Calculated properties

We ran DFT-r2SCAN on AlMnZr [Imma] and found that its unit-cell volume (12 atoms) is 208.6 Å³.

We ran DFT-r2SCAN on Hf4Ti3N7 [C2/m] and found that its unit cell volume (Z = 2) is 301.8 Å³ and its volume per atom is 10.78 Å³.

When D019 Ti3In [P63/mmc] is calculated with DFT (LDA), the unit cell volume (8 atoms) is 135.4 Å³ and the volume per atom is 16.93 Å³.

We ran DFT-r2SCAN on Ag2AlSiO4 [P1] and found that its volume of the conventional unit cell (Z = 2) is 222.6 Å³ and its volume per atom is 13.91 Å³.

When Dy2Ge6O2Se7 [P-3m1] is calculated with r2SCAN+rVV10, the unit-cell volume (17 atoms) is 348.3 Å³ and the volume per atom is 20.49 Å³.

We ran DFT-r2SCAN on Tc2SrBa3N6 [P-3m1] and found that its unit-cell volume is 257.4 Å³ and its number of formula units Z is 1.

We ran DFT-r2SCAN on Ti3RuRh2 [P4/mmm] and found that its unit cell volume (Z = 1) is 87.72 Å³.

When L21 TiMn2Si is calculated with DFT-PBE, the unit-cell volume (Z = 4) is 193.0 Å³.

We ran DFT-r2SCAN on barium metasilicate [P2_12_12_1] and found that its conventional cell volume is 321.5 Å³ and its number of formula units Z is 4.

When PtNiTe2 [P-3m1] is calculated with PET-OMat-S (machine-learned potential), the cell volume is 81.45 Å³ and the number of formula units Z is 1.

When NbHgHSe2 [P-6m2] is calculated with r2SCAN+rVV10, the cell volume (Z = 1) is 96.70 Å³.

When TiZrGe [P4/nmm] is calculated with DFT-PBEsol, the unit-cell volume (Z = 2) is 105.8 Å³ and the volume per atom is 17.64 Å³.

When tetragonal yttrium disilicide is calculated with DFT-PBEsol, the volume of the unit cell (12 atoms) is 224.5 Å³ and the volume per atom is 18.71 Å³.

When HgMgSi2P4 [I-4] is calculated with PET-MAD-S 1.6+D3(BJ) (machine-learned potential), the volume of the conventional unit cell (16 atoms) is 331.2 Å³.

When AgRb2F4 [Cmce] is calculated with DFT-r2SCAN, the unit cell volume (28 atoms) is 538.7 Å³ and the volume per atom is 19.24 Å³.

When Bi4AsPSe3S [Cm] is calculated with DFT-r2SCAN, the unit cell volume (Z = 2) is 555.5 Å³.